PET-MAD-S 1.6 (machine-learned potential) gives Zn4Se2STe (Pm) a unit cell volume of 186.5 Å³ and a number of atoms in the cell of 8.